First-principles data

When 2H-WS2 (space group No. 194) (at 300 K) is calculated with r2SCAN+rVV10, the median mean free path (MFP) of heat-conducting phonons is 350 nm, the median group speed of heat-conducting phonon modes is 3.0 km/s and the median lifetime of heat-carrying phonons is 64 ps.

We ran r2SCAN+U on the manganese tantalum molybdenum oxide MnTaMoO6 (space group No. 102) (at 300 K) and found that its median mean free path (MFP) of heat-conducting phonons is 19 nm, its median group speed of heat-conducting phonon modes is 3.0 km/s and its median lifetime of heat-carrying phonons is 4.8 ps.

When CdSb2O6 (space group No. 162) (at 600 K) is calculated with DFT-r2SCAN, the median mean free path (MFP) of heat-conducting phonons is 16 nm, the median group speed of heat-conducting phonon modes is 2.7 km/s and the median lifetime of heat-carrying phonons is 6.2 ps.

We ran DFT-r2SCAN on BaAlGeF (space group P4/nmm) (at 600 K) and found that its median mean free path (MFP) of heat-conducting phonons is 9.3 nm, its median group speed of heat-conducting phonon modes is 2.0 km/s and its median lifetime of heat-carrying phonons is 5.0 ps.

When marcasite LiO2 (space group No. 58) (at 300 K) is calculated with DFT-r2SCAN, the median mean free path (MFP) of heat-conducting phonons is 8.2 nm, the median group speed of heat-conducting phonon modes is 3.6 km/s and the median lifetime of heat-carrying phonons is 2.0 ps.

When BaBiBO4 (space group P21/m) (at 600 K) is calculated with DFT-r2SCAN, the median mean free path (MFP) of heat-conducting phonons is 6.1 nm, the median group speed of heat-conducting phonon modes is 1.9 km/s and the median lifetime of heat-carrying phonons is 3.2 ps.

When Sr3Ga3N5 (space group P-1) (at 300 K) is calculated with DFT-r2SCAN, the median mean free path (MFP) of heat-conducting phonons is 81 nm, the median group speed of heat-conducting phonon modes is 3.0 km/s and the median lifetime of heat-carrying phonons is 20 ps.

When the hafnium zirconium oxide HfZrO4 (space group No. 115) (at 300 K) is calculated with DFT-r2SCAN, the median mean free path (MFP) of heat-conducting phonons is 1.5 nm, the median group speed of heat-conducting phonon modes is 3.7 km/s and the median lifetime of heat-carrying phonons is 0.35 ps.

We ran DFT-r2SCAN on the molybdenum carbide Mo2C (space group No. 162) (at 300 K) and found that its median mean free path (MFP) of heat-conducting phonons is 58 nm, its median group speed of heat-conducting phonon modes is 3.2 km/s and its median lifetime of heat-carrying phonons is 20 ps.

We ran DFT-r2SCAN on the barium zirconium oxide Ba4ZrO6 (space group No. 167) (at 600 K) and found that its median mean free path (MFP) of heat-conducting phonons is 5.1 nm, its median group speed of heat-conducting phonon modes is 2.2 km/s and its median lifetime of heat-carrying phonons is 2.7 ps.

When the rubidium gadolinium fluoride RbGd3F10 (space group No. 186) (at 300 K) is calculated with DFT-r2SCAN, the median mean free path (MFP) of heat-conducting phonons is 37 nm, the median group speed of heat-conducting phonon modes is 2.2 km/s and the median lifetime of heat-carrying phonons is 13 ps.

We ran r2SCAN+rVV10 on InSbSe4 (space group No. 10) (at 300 K) and found that its median mean free path (MFP) of heat-conducting phonons is 26 nm, its median group speed of heat-conducting phonon modes is 2.1 km/s and its median lifetime of heat-carrying phonons is 11 ps.